DFT results

At the PBEsol level, Ca2Ta2O7 (C2/m) shows a unit-cell volume (22 atoms) of 349.5 Å³.

At the r2SCAN level, Mg4ScO4N (No. 139) shows a unit-cell volume (20 atoms) of 197.2 Å³.

At the PBEsol level, CuAl5 (P-3m1) shows a unit-cell volume (Z = 1) of 91.49 Å³ and a volume per atom of 15.25 Å³.

At the r²SCAN+rVV10 level, NbAsS5 (No. 12) shows a unit-cell volume (28 atoms) of 619.9 Å³.